DFT results

| Formula | Case | Method | Remark | (+/2+) double donor level above the valence band [eV] | (+/2+) double donor level below the conduction band [eV] | (0/+) donor level above the valence band [eV] | (0/+) donor level below the conduction band [eV] | (−/0) acceptor level above the valence band [eV] |
|---|---|---|---|---|---|---|---|---|
| calcium ferrite-type SrIn<sub>2</sub>O<sub>4</sub> | Co incorporated on the In sublattice (CoIn), Wyckoff 4c, x = 0.08, y = 0.25, z = 0.89 | r²SCAN with HSE06 band edges | further charges may be stable | 0.65 | 2.82 | 1.68 | 1.78 | 2.60 |